At the r2SCAN+rVV10 level, MgTi3Se6 in P21/m shows a ΔE_hull of 82 meV per atom, a cohesive energy of 4.58 eV per atom, an electronic density of states at the Fermi level N(EF) of 0.23 per eV per atom, a Sommerfeld constant without mass enhancement of 5.5 mJ/(mol K²) and a ρ of 5.01 g/cm³.

According to r²SCAN, Ca3SbO6 in R-3 has a ΔE_hull of 56 meV per atom, a cohesive energy of 5.12 eV per atom, an electronic density of states at the Fermi level N(EF) of 0.69 per eV per atom, a Sommerfeld constant without mass enhancement of 16.2 mJ/(mol K²), a ρ of 3.90 g/cm³ and a heat of formation with spin-orbit effects included of -2.528 eV per atom.